compound  symmetry  system  functional  result
KNb3O8  Cmcm  interstitial O  r2SCAN with HSE06 band edges  unpaired electrons (charge +3) 1; unpaired electrons (charge +1) 1; unpaired electrons (charge 0) 0.00; unpaired electrons (charge -2) 0.00
Sr3Au4Sb4  Immm, orthorhombic  -  r2SCAN+rVV10  interband ε2 (3 eV) 11; interband ε2 (5 eV) 7.1
CuNbS3  Pnma, orthorhombic  -  DFT (r2SCAN)  bulk modulus 46 GPa
TiV6Al  Amm2, orthorhombic  -  DFT (r2SCAN)  states at the Fermi level per eV per atom of its element (Ti 3d) 0.95; states at the Fermi level per eV per atom of its element (V 3d) 0.74; states at the Fermi level per eV per atom of its element (Al 3p) 0.068
CaZn6Ge2  P4/mmm, tetragonal  -  DFT (r2SCAN)  width of hyperbolic range 0.00 eV; mean interband ε2 from 800 to 2500 nm 31
K3BrCl2  P-3m1, trigonal  -  r2SCAN+rVV10  hole mass (in the ab plane) 2.9 m_e
GdY3RuI5  P42/nnm, tetragonal  -  DFT (r2SCAN)  shear modulus 14 GPa; Young's modulus 35 GPa
Nb4O9(O2)  P1, triclinic  -  derived from HSE06, and from the study of self-trapping (r2SCAN, with the carrier's self-interaction removed), with any spin-orbit correction  computed band gap, with any spin-orbit shift, less the depth of the self-trapped hole's level 1.83 eV
tetragonal CsAgCl2  -  -  r2SCAN+rVV10  bulk over shear modulus 3.96; longitudinal sound speed 2.66 km/s; transverse sound speed 1.16 km/s; mean sound speed 1.31 km/s; Debye temperature 125 K; minimum lattice thermal conductivity 0.28 W/(m K)
MgAlB4  Immm, orthorhombic  -  DFT (r2SCAN)  plasma frequency 6.96 eV; rms Fermi velocity 11.8 ×10⁵ m/s; resistivity times mean free path 13.0 ×10⁻¹⁶ Ω m²; lowest plasma frequency 6.69 eV; highest plasma frequency 7.33 eV; resistivity times mean free path along best axis 12.0 ×10⁻¹⁶ Ω m²
Sc2C3  I4/mmm, tetragonal  -  the learned potential PET-MAD, at its own relaxed structure and not DFT's  volume in a learned potential, at its own relaxed structure 11.38 Å³ per atom; formation energy in a learned potential, at its own relaxed structures -0.469 eV per atom; energy above rivals in a learned potential, at its own relaxed structures 57 meV per atom
Fe3Pd13  P4/mmm, tetragonal  -  DFT (r2SCAN)  energy of formation -0.13 eV per atom